Calculated properties

formula; space group; functional; result
La4BiSb2N2; C2/m; r2SCAN+rVV10; "La 5d projected DOS at the Fermi level (states/eV per La atom) 0.10; La 4f projected DOS at the Fermi level (states/eV per La atom) 0.023; Bi 6s projected DOS at the Fermi level (states/eV per Bi atom) 0.005; Bi 6p projected DOS at the Fermi level (states/eV per Bi atom) 0.24; Sb 5s projected DOS at the Fermi level (states/eV per Sb atom) 0.005; Sb 5p projected DOS at the Fermi level (states/eV per Sb atom) 0.38"
RbBrCl; I4/mmm; r2SCAN+rVV10 shifted to the HSE06 gap; "calculated offset of the absorption onset above the band gap 0.01 eV; optical absorption edge at 10 μm⁻¹ (direct transitions only) 3.34 eV; absorption coefficient at 589 nm from direct transitions 0.00 per μm; theoretical maximum power conversion efficiency of a 0.5 μm thick solar cell from direct absorption 2.1 %"
RbNaReH9; Pnma; DFT-r2SCAN; conduction-band effective mass 3.80 m_0
Ba2V2TeO10; Pbca; DFT-r2SCAN; formation enthalpy -2.53 eV/atom